First-principles data

C12H12Cl3N2Sb in P-1 | r2SCAN+rVV10 shifted to the HSE06 gap | n(589 nm) at 20° from c: 1.75 | principal refractive index at 589 nm (axis close to the bc-plane normal): 1.97 | index of refraction for b-polarized light (589 nm): 1.99